Simulation summary

| Crystal | Symmetry | Method | Result |
|---|---|---|---|
| Na(NH3)BH4 | Cc | r2SCAN meta-GGA | unit cell volume 405.2 Å³; number of formula units Z 4 |
| Mg2CdZnTe4 | Cm | DFT (PBE) | unit cell volume (32 atoms) 1076 Å³; volume per atom 33.63 Å³ |